We ran r2SCAN meta-GGA on LiCa3ErO5 (Cc, no. 9) (remark: 4f moments left out) and found that its total magnetic moment is 0.00 μB per formula unit.

When MnSeSN3Cl2 (P-1, no. 2) is calculated with LAK (remark: another spin order may be lower), the total magnetic moment is 2.0 μB per formula unit.

When Zr2TlIn (P4/mmm, no. 123) is calculated with r2SCAN meta-GGA, the total magnetic moment is 0.00 μB per formula unit.

When NaLaO2 (I41/amd) is calculated with HSE06 hybrid DFT, the total magnetic moment is 0.00 μB per formula unit.